DFT results

- monoclinic Cd2OS in Cm: HSE06 + SOC undoped electrical conductivity over relaxation time along the best-conducting direction at 900 K 0.0067 ×10¹⁸ per Ω m s, undoped conductivity-to-relaxation-time ratio in the second most conductive principal direction at 900 K 0.0051 ×10¹⁸ per Ω m s, undoped σ/τ along the least conducting axis at 900 K 0.0048 ×10¹⁸ per Ω m s
- tetragonal MnNiRh14 in P4/mmm: r2SCAN meta-GGA mean Bader charge on manganese atoms 0.90 e, mean Bader charge on nickel atoms 0.27 e, mean Bader charge on rhodium atoms -0.08 e
- GeF2 in Pnma, (110) surface, ending in Ge over F, from the bulk band edges: r2SCAN+rVV10 valence band maximum below the vacuum level 7.22 eV
- GeClF3 in Cmc21, at 3 GPa: HSE06+D3 mean atomic volume 16.2 A^3/atom
- Mo in Im-3m: r2SCAN meta-GGA average volume of molybdenum atoms by Bader partitioning 15.6 Å^3
- tetragonal ZrPt5Co2 in I4/mmm, FM: DFT (PBEsol) a 3.912 Å, lattice parameter c 15.17 Å, density 16.95 g/cm^3, avg. NN distance rNN 2.636 Å
- monoclinic Cs5PuO6 in C2/m: r2SCAN+U magnitude of ms(Pu) with SOC 1.18 μB, net spin moment μS from a spin-orbit calculation 0.97 μB per formula unit
- Ti3SnO8 in Immm: r2SCAN meta-GGA conduction-band density-of-states effective mass 1.4 mₑ, effective density of states for electrons at T = 300 K 4.3e+19 cm⁻³, energy of the next conduction band above the lowest one 0.15 eV, effective mass of holes 1.9 mₑ, mdh* 2.0 mₑ, NV (300 K) 7.1e+19 cm⁻³
- monoclinic Y6RhSe5 in C2/m: r2SCAN meta-GGA calculated energy gap 0.00 eV
- rhombohedral PtSe2 in R-3m: DD-r2SCANH with spin-orbit coupling calculated energy gap 0.74 eV; vs expt.: PtSe2 (1T, P-3m1): band gap 0.62 eV (film, bilayer, scanning tunneling spectroscopy)
- (Co0.75Ni0.25)2MnGa in Fm-3m, disordered solid solution: r2SCAN meta-GGA E_f -0.30 eV per atom
- CaMn2F6 in P42/mnm: r2SCAN+U conduction-band density-of-states effective mass 0.56 mₑ, effective density of states for electrons at T = 300 K 1.1e+19 cm⁻³, energy of the next same-spin conduction band above the lowest conduction band 1.32 eV, effective mass of holes 5.6 mₑ, mdh* 19 mₑ, NV (300 K) 2e+21 cm⁻³
- tetragonal Fe2Pd9Te in P4/mmm: r2SCAN meta-GGA Te 5p orbital occupancy per atom 3.9, tellurium 5p band centre (filled states only, Fermi level at zero) -5.14 eV
- glassy Al50N50, Ta_Al, site-to-site average: HSE06 hybrid DFT (remark: this method failed its lab check in oxides; a learned potential made the glass) effective Hubbard U in charge state +1 0.63 eV
- Cu2Fe2Ge4O13 in P21/m: r2SCAN+U mean Bader charge on copper atoms 1.26 e, mean Bader charge on iron atoms 1.99 e, mean Bader charge on germanium atoms 2.49 e, mean Bader charge on oxygen atoms -1.27 e
- monoclinic KNpN2 in C2/m: r2SCAN meta-GGA mean atomic volume 17.5 A^3/atom